- LuFe₄Al₈ (I4/mmm, tetragonal): DFT-r2SCAN worst-axis resistivity scaling figure of merit ρ_0 × λ 26.6 ×10⁻¹⁶ Ω m², spin polarisation of the current 15 %
- Ba2Ni2Ga (C2/c): DFT-r2SCAN bare Drude plasma energy 2.48 eV, smallest principal Drude plasma energy ħω_p 1.68 eV, ħω of the lowest plasmon 9.70 eV, LSPR quality factor −ε′/ε″ (λ = 633 nm) 0.14, solar absorptance at zero transmittance 44 %, light transmittance τ_v of a 10 nm layer 31 %
- Ca₃Ce₂ThAs₆ (C2/m, monoclinic): r2SCAN+rVV10 distance to the convex hull 1 meV atom⁻¹, energy of cohesion 4.88 eV/atom, mass density 5.63 g/cc, heat of formation with spin-orbit effects included -1.544 eV/atom
- LiPd₆Bi (P4/mmm, tetragonal): DFT-r2SCAN avg. Im ε_inter for λ from 800 to 2500 nm 45
- Mg₃₂Pt₁₆ZnSn₁₅ (Fmm2, orthorhombic): DFT-r2SCAN atomic volume 19.4 Å³/atom
- Pnma YF3(010) on F-43m AlP(110): r2SCAN+rVV10 separation work 0.77 J/m², shortest interatomic distance across the interface 1.73 Å, interface dipole barrier -1.07 eV
- K2Sn2O5 (C2/m): DFT-r2SCAN mass density 4.078 g/cc, mean NN distance 2.110 Å, lattice parameter a 11.83 Å, b-axis lattice constant 3.908 Å, lattice parameter c 7.033 Å, lattice angle β of the conventional cell 97.88 °
- MnAuTe₂ (R-3m, rhombohedral): r2SCAN+rVV10 3d-projected local density of states at the Fermi level per eV per manganese atom 0.16, 5d-projected local density of states at the Fermi level per eV per gold atom 0.046, 5s-projected local density of states at the Fermi level per eV per tellurium atom 0.011, 5p-projected local density of states at the Fermi level per eV per tellurium atom 0.34